r2SCAN+rVV10 gives InCrBi₂O₆ (R3, rhombohedral) a cell volume V (hexagonal axes, Z = 3) of 389.8 Å³ and a volume per atom of 12.99 Å³. PBE+D3(BJ) gives AlBNP (P6̄m2, hexagonal) a cell volume V of 56.20 Å³, a number of formula units Z of 1 and a volume per atom of 14.05 Å³. r2SCAN meta-GGA predicts that Hf₂MgO₅ (Cmcm, orthorhombic) has a cell volume of 418.8 Å³ and a number of atoms in the cell of 32. DFT-LDA gives Zn₂MnO₃ (Cm, monoclinic) a unit-cell volume of 139.2 Å³ and a number of formula units Z of 2. DFT (PBEsol) gives MnNi6Ga (P-6m2) a unit cell volume (Z = 1) of 87.19 Å³. HSE06 hybrid DFT gives ordered Sn₀.₅Si₀.₅C₃ (P3m1, trigonal) a unit cell volume (8 atoms) of 74.15 Å³. HSEsol gives HgKSb (P6₃/mmc, hexagonal) a unit cell volume of 203.2 Å³, a number of formula units Z of 2 and a volume per atom of 33.87 Å³. PET-OMat-S (machine-learned potential) predicts that Mo₂LiO₄ (Fd3̄m, cubic) has a unit cell volume (Z = 8) of 709.8 Å³. PET-OMAD-S (machine-learned potential) gives Cs₆OBr₄ (R3̄c, rhombohedral) a conventional cell volume (hexagonal axes, Z = 6) of 2724 Å³. optB86b-vdW gives Cu₄AuHf (F4̄3m, cubic) a unit cell volume (Z = 4) of 329.4 Å³. PBE+U predicts that Au₃CsO₂ (P3̄m1, trigonal) has a unit cell volume (Z = 1) of 172.7 Å³. r2SCAN meta-GGA gives Rb2Li2PtO4 (C2/m) a unit cell volume of 233.8 Å³ and a number of atoms in the cell of 18. WC predicts that NaCl-type tin monoarsenide has a unit cell volume (8 atoms) of 192.2 Å³. r2SCAN meta-GGA predicts that AuSrP (P6₃/mmc, hexagonal) has a unit-cell volume (Z = 2) of 139.0 Å³. r2SCAN+rVV10 predicts that Tl₂Li₂GeTe₄ (Ibam, orthorhombic) has a unit-cell volume (Z = 4) of 1112 Å³. r2SCAN+rVV10 gives In2SbTe2 (Pm) a unit cell volume of 737.6 Å³ and a number of atoms in the cell of 20. SevenNet-0 (machine-learned potential) gives Sr3Ru2O7 (I4/mmm) a unit cell volume of 325.4 Å³, a number of formula units Z of 2 and a volume per atom of 13.56 Å³. r2SCAN+rVV10 predicts that Sc₂SbTe (P6₃/mmc, hexagonal) has a volume of the unit cell of 201.9 Å³, a number of atoms in the cell of 8 and a volume per atom of 25.24 Å³. r2SCAN meta-GGA gives Ca₄Ba₃O₇ (Immm, orthorhombic) a unit cell volume of 481.5 Å³ and a number of atoms in the cell of 28. r2SCAN+rVV10 predicts that InNaRbI₃ (P2₁/m, monoclinic) has a unit cell volume of 501.6 Å³ and a number of formula units Z of 2. WC predicts that cubic strontium disilicide has a conventional cell volume of 276.9 Å³ and a number of atoms in the cell of 12. PET-MAD-S 1.6+D3(BJ) (machine-learned potential) predicts that Ga₇NP₆ (I4̄m2, tetragonal) has a unit-cell volume (Z = 2) of 517.2 Å³ and a volume per atom of 18.47 Å³. PET-MAD-S 1.6 (machine-learned potential) gives ordered Sr₀.₅Ca₀.₅Mg₂ (P6₃mc, hexagonal) a unit cell volume (12 atoms) of 364.2 Å³. DFT (PBEsol) gives NiAs-type PtBi (P63/mmc) a conventional cell volume of 90.41 Å³ and a number of atoms in the cell of 4. r2SCAN meta-GGA gives ReO3 (P6/mmm) a cell volume V of 173.0 Å³ and a number of formula units Z of 3. r2SCAN meta-GGA predicts that cubic magnesium fluorozirconate has a unit-cell volume of 508.2 Å³ and a number of atoms in the cell of 32. r2SCAN meta-GGA gives Ca2Cu3O4Br2 (I4/mmm) a conventional cell volume (22 atoms) of 369.6 Å³. r2SCAN meta-GGA gives Y3RhAu2In3 (P-62m) a cell volume V of 199.9 Å³, a number of atoms in the cell of 9 and a volume per atom of 22.21 Å³. r2SCAN+rVV10+SOC predicts that Bi₂Ru (Pnnm, orthorhombic) has a cell volume V (Z = 2) of 142.9 Å³. r2SCAN+U gives SrFe₂IrO₈ (P1̄, triclinic) a unit cell volume of 147.7 Å³, a number of atoms in the cell of 12 and a volume per atom of 12.31 Å³. r2SCAN+rVV10 gives tetragonal thallium monoselenide a unit-cell volume of 452.3 Å³, a number of atoms in the cell of 16 and a volume per atom of 28.27 Å³. r2SCAN+D3(BJ)-ATM gives CaSr₃F₈ (I4/mmm, tetragonal) a unit cell volume of 368.4 Å³ and a number of formula units Z of 2.